Calculated properties

Within r2SCAN+rVV10, GaO4Sb in I41md, #109 is found to have a volume of the conventional unit cell of 256.3 Å³, a number of formula units Z of 4 and a volume per atom of 10.68 Å³.
Within PET-OMat-S (machine-learned potential), NPtSc2Ti in P4/mmm, #123 is found to have a conventional cell volume (5 atoms) of 78.28 Å³.
calcite CCaO3 in R-3c, #167 was studied in vdW-DF2, where its cell volume V (hexagonal axes) equals 384.6 Å³ and its number of formula units Z equals 6.
KLaNa13O20Si4Tc in P1, #1 was studied in DFT (r2SCAN), where its unit cell volume (40 atoms) equals 535.6 Å³.
Within DFT (r2SCAN), Ba3MgO8Si2 in Fd-3, #203 is found to have a conventional cell volume of 3748 Å³, a number of formula units Z of 16 and a volume per atom of 16.73 Å³.
Ag2BiCu4O8 in P2/c, #13 was studied in DFT (r2SCAN), where its unit-cell volume (30 atoms) equals 380.1 Å³ and its volume per atom equals 12.67 Å³.
Within DFT (r2SCAN), BaGeLi2S4 in I-42m, #121 is found to have a cell volume of 361.9 Å³ and a number of atoms in the cell of 16.
Within r2SCAN+rVV10, Cl4CsInTl2 in I4mm, #107 is found to have a unit cell volume (16 atoms) of 478.9 Å³.